DFT results

| Crystal | Symmetry | Case | Method | Remark | net magnetization [μ_B/atom] |
|---|---|---|---|---|---|
| trigonal Lu$_{5}$N$_{4}$Y | P-3m1, No. 164 | - | r2SCAN meta-GGA | the magnetic order is undecided | 0.11 |
| orthorhombic Al$_{6}$Fe$_{6}$Sc | Immm, No. 71 | - | r2SCAN meta-GGA | - | 0.89 |
| NiHfS3 | P3m1 | - | r2SCAN+rVV10 | - | 0.00 |
| FeAlAg2Cl6I2 | P1, no. 1 | moments aligned ferromagnetically | PBEsol+U | - | 0.42 |